Simulation summary

formula  space group  system  method  result  lab value
Ru18Ni2Ti9B8  P4/mbm, tetragonal  -  DFT-r2SCAN  average Bader volume of Ti 9.2 Å3; average Bader volume of Ni 10.9 Å3; average Bader volume of Ru 16.2 Å3; average Bader volume of B 7.3 Å3  -
PtCd2O4  Cmmm, orthorhombic  -  MACE-MPA-0 (machine-learned potential)  wavenumber of the lowest-lying optical phonon at the Brillouin zone centre (negative if imaginary) 60.81 cm⁻¹  -
BiP  C2/m, monoclinic  -  r2SCAN+rVV10  average Bader volume of Bi 32.5 Å3; average Bader volume of P 23.6 Å3  -
Cd2Na3AsO6  C2/m, monoclinic  magnesium substitutional on sodium (Mg_Na), 4g (0, 0.34, 0), in the defect's most favourable growth limit  r2SCAN with HSE06 band edges  formation energy with the Fermi level at midgap -0.11 eV  -
Pd5MgP4  P2/c, monoclinic  -  r2SCAN+rVV10  net magnetic moment μ 0.00 μ_B/atom  -
Ga3Pd2RuMg3  P-62m, hexagonal  Mössbauer hyperfine parameters of 99Ru  DFT-r2SCAN  Ru isomer shift relative to Ru metal -0.39 mm/s; quadrupole coupling eQV_zz at the Ru site 0.04 mm/s; Ru-site V_zz 0.51 ×10²¹ V/m²; quadrupole asymmetry parameter for ruthenium 0.00  -
cubic PbS(100)/cubic GeTe(100)  -  -  r2SCAN+rVV10  separation work 0.585 J/m²; shortest interatomic distance across the interface 2.71 Å  -
antifluorite Na2Se  -  -  r2SCAN+rVV10  G 16.8 GPa; Young's modulus of elasticity 41.7 GPa; Poisson coefficient 0.25; crystal density 2.70 g/cc; bulk modulus (K) 27.3 GPa; universal anisotropy index A^U 0.02  density 2.62 g/cm³ (298 K)
PdNb2Ta7  P-1, triclinic  -  DFT-r2SCAN  C45 8.6 GPa; C46 -0.4 GPa; C56 -1.6 GPa  -
antifluorite Rh2P(1 1 1) slab  -  Rh-terminated, with P beneath  DFT-r2SCAN  mean of the two principal surface stresses (tension positive) 3.1 N/m  -
monoclinic AlNbO4  C2/m  -2% biaxial strain in the (001) plane  DFT-r2SCAN  wavenumber of the lowest-lying optical phonon at the Brillouin zone centre (negative if imaginary) 133.7 cm⁻¹; mean high-frequency relative permittivity 3.884; n_avg (long-wavelength limit, mean over directions) 1.971  -
Al2Fe9Nb  P4/mmm, tetragonal  -  r2SCAN with spin–orbit coupling  spin-only magnetisation 1.53 T  -